Q: What does r2SCAN+rVV10 give for MnRu3Ga2 (space group P-3m1)?
A: The unit cell volume (6 atoms) is 79.46 Å³ and the volume per atom is 13.24 Å³.

Task: estimate the r²SCAN result for orthorhombic CuNi5Ag6Al4 (space group Fmm2, #42).
Answer: unit cell volume 887.5 Å³, number of formula units Z 4 and volume per atom 13.87 Å³

Task: estimate the PBEsol result for orthorhombic ZrMnSi2 (space group Immm, #71).
Answer: unit cell volume 680.6 Å³ and number of atoms in the cell 48

Task: estimate the LDA result for rutile MgF2 (space group P42/mnm, #136).
Answer: unit cell volume (Z = 2) 63.94 Å³ and volume per atom 10.66 Å³

Task: estimate the PBEsol result for monoclinic MgZn3Hg2S5Se (space group Cm, #8).
Answer: unit cell volume (24 atoms) 531.0 Å³ and volume per atom 22.12 Å³

Task: estimate the HSE12s+SOC result for tetragonal SrAu5Zn (space group I-4m2, #119).
Answer: unit cell volume (14 atoms) 276.1 Å³

Q: What does r2SCAN+rVV10 give for Cs2AgBiCl6 double perovskite (space group Fm-3m)?
A: The unit cell volume (Z = 4) is 1232 Å³ and the volume per atom is 30.79 Å³.

Task: estimate the r2SCAN+U result for trigonal Rb3WCl2F6 (space group P-3m1, #164).
Answer: unit cell volume (Z = 1) 267.1 Å³

Task: estimate the PBEsol result for Pd3PtCu4 (space group Im-3m).
Answer: unit cell volume (Z = 2) 208.6 Å³ and volume per atom 13.04 Å³

Task: estimate the PET-MAD-S 1.6 (machine-learned potential) result for tetragonal GeSb2Se2Te2 (space group I-4m2, #119).
Answer: unit cell volume 400.3 Å³ and number of atoms in the cell 14

Q: What does PET-OMat-S (machine-learned potential) give for orthorhombic Nb6MoRu (space group Cmmm, #65)?
A: The unit cell volume is 278.1 Å³, the number of formula units Z is 2 and the volume per atom is 17.38 Å³.

Task: estimate the r²SCAN result for A15 Mo3Ga.
Answer: unit cell volume 120.9 Å³, number of atoms in the cell 8 and volume per atom 15.11 Å³

Q: What does optB88-vdW give for tetragonal LaO2 (space group I41/amd, #141)?
A: The unit cell volume is 255.2 Å³, the number of atoms in the cell is 12 and the volume per atom is 21.26 Å³.

Task: estimate the PET-OMat-S+D3(BJ) (machine-learned potential) result for stranskiite (CuZn2As2O8).
Answer: unit cell volume 159.0 Å³ and number of atoms in the cell 13

Q: What does r2SCAN+rVV10 give for monoclinic ZnRuCl6 (space group C2/m, #12)?
A: The unit cell volume is 361.8 Å³ and the number of atoms in the cell is 16.

Task: estimate the r²SCAN result for monoclinic LiAl(SO4)2 (space group C2/m, #12).
Answer: unit cell volume 258.5 Å³ and number of formula units Z 2

Q: What does r²SCAN give for cubic BaSrBiScO6 (space group F-43m, #216)?
A: The unit cell volume is 575.2 Å³ and the number of formula units Z is 4.

Task: estimate the HSE06 result for ZrCuSiAs-type LaZnAsO (space group P4/nmm).
Answer: unit cell volume (Z = 2) 153.0 Å³

Task: estimate the HSEsol result for Mg11Hg4SnTe16 (space group I-42m).
Answer: unit cell volume 2172 Å³ and number of formula units Z 2

Q: What does SevenNet-0 (machine-learned potential) give for BiSbSn2O7 (space group Imma)?
A: The unit cell volume is 608.3 Å³ and the number of formula units Z is 4.

Task: estimate the LDA result for tetragonal BaCaAs (space group I4/mmm, #139).
Answer: unit cell volume 351.7 Å³ and number of atoms in the cell 12

Q: What does r²SCAN give for tetragonal LuZrTi4Co6 (space group I4/mmm, #139)?
A: The unit cell volume is 348.3 Å³ and the number of atoms in the cell is 24.

Task: estimate the r2SCAN+U result for Al2V3O6 (space group C2/m).
Answer: unit cell volume (22 atoms) 211.6 Å³

Q: What does r²SCAN give for orthorhombic VSb (space group Cmcm, #63)?
A: The unit cell volume (8 atoms) is 168.2 Å³.